1. CaCdCoF<sub>6</sub> in P-31c: r2SCAN+U volume of the conventional unit cell 248.8 Å³, number of formula units Z 2, volume per atom 13.82 Å³
2. Ag8Zn4In in C2/m: r2SCAN unit cell volume 432.6 Å³, number of atoms in the cell 26
3. ε-CoSi: r2SCAN unit cell volume 85.00 Å³, number of formula units Z 4, volume per atom 10.62 Å³
4. CaHBO<sub>3</sub> in P2<sub>1</sub>/c: PBE unit cell volume 262.9 Å³, number of formula units Z 4
5. Fe<sub>6</sub>SiP<sub>2</sub> in P-6: r2SCAN conventional cell volume 100.7 Å³, number of atoms in the cell 9
6. Ti<sub>3</sub>S<sub>4</sub>Te<sub>2</sub> in C2/m: r2SCAN+D3(BJ) unit cell volume 413.1 Å³, number of atoms in the cell 18
7. Hg3PI3 in Pm: r2SCAN+rVV10 conventional cell volume 235.1 Å³, number of formula units Z 1
8. ferroelectric Sn<sub>2</sub>P<sub>2</sub>S<sub>6</sub>: PBE+D3 volume of the conventional unit cell (Z = 2) 440.2 Å³
9. BaCuO<sub>2</sub> in Cmcm: r2SCAN unit cell volume 259.2 Å³, number of atoms in the cell 16, volume per atom 16.20 Å³
10. Mn<sub>2</sub>FePtNi<sub>4</sub>Pd<sub>4</sub> in P1: PBEsol unit cell volume (Z = 1) 153.9 Å³
11. Rb<sub>2</sub>PdF<sub>5</sub> in P4/mmm: HSE06 cell volume V 161.2 Å³, number of formula units Z 1, volume per atom 20.16 Å³
12. Cu<sub>2</sub>Si<sub>2</sub>O<sub>5</sub> in I2<sub>1</sub>2<sub>1</sub>2<sub>1</sub>: r2SCAN+U+rVV10 cell volume V (Z = 4) 557.6 Å³
13. ordered In<sub>0.5</sub>Ga<sub>0.5</sub>Se<sub>0.25</sub>Te<sub>0.75</sub> in Fmm2: MACE-MPA-0 (machine-learned potential) unit cell volume (32 atoms) 974.9 Å³
14. BaSrMgSi<sub>2</sub>O<sub>7</sub> in P2<sub>1</sub>: r2SCAN unit cell volume 348.0 Å³, number of formula units Z 2
15. TiGeO2 in Cmmm: r2SCAN+U unit cell volume (Z = 8) 441.3 Å³
16. Tm<sub>6</sub>SeO<sub>12</sub> in R-3: r2SCAN unit-cell volume (hexagonal axes) 711.4 Å³, number of formula units Z 3
17. Au2N4SeTe in #1: r2SCAN+D3(BJ) cell volume V 192.2 Å³, number of atoms in the cell 8
18. Pb<sub>2</sub>ZnF<sub>6</sub> in I4/mmm: r2SCAN unit cell volume (Z = 2) 247.5 Å³
19. tetragonal ZrO<sub>2</sub>: CHGNet 0.3.0 (machine-learned potential) conventional cell volume 70.41 Å³, number of formula units Z 2
20. FePt<sub>2</sub>Ni in C2/m: HSE06 volume of the unit cell 110.2 Å³, number of atoms in the cell 8
21. Janus SnSSe: PBE+D3(BJ) cell volume V (Z = 1) 71.77 Å³
22. D022 NbAl<sub>3</sub>: PBE0 volume of the conventional unit cell 125.6 Å³, number of atoms in the cell 8
23. MoRh<sub>6</sub>Ga in P4/mmm: HSE06 cell volume 109.4 Å³, number of atoms in the cell 8
24. BiOF in Pbcm: r2SCAN+D4 cell volume (Z = 4) 174.2 Å³, volume per atom 14.52 Å³
25. chalcopyrite MgSiP<sub>2</sub>: r2SCAN volume of the unit cell 333.8 Å³, number of formula units Z 4, volume per atom 20.86 Å³
26. MnNi7 in Fm-3m: HSE03 cell volume 362.0 Å³, number of formula units Z 4, volume per atom 11.31 Å³
27. Ag2Pd4Al in P1: EAM (force field) cell volume V (7 atoms) 108.8 Å³, volume per atom 15.55 Å³
28. β-brass (CuZn): PBE unit cell volume (2 atoms) 26.43 Å³, volume per atom 13.22 Å³
29. BaC<sub>2</sub> in C2/c: PET-OMAD-S (machine-learned potential) unit cell volume 271.9 Å³, number of formula units Z 4, volume per atom 22.66 Å³
30. Ca<sub>2</sub>Mg<sub>5</sub>Pt<sub>3</sub> in Cmc2<sub>1</sub>: r2SCAN unit cell volume (40 atoms) 838.4 Å³
31. NbCu in R-3m: LDA volume of the conventional unit cell (hexagonal axes, Z = 3) 86.67 Å³
32. SrAgIn<sub>2</sub> in R3m: optB88-vdW conventional cell volume (hexagonal axes) 344.7 Å³, number of formula units Z 3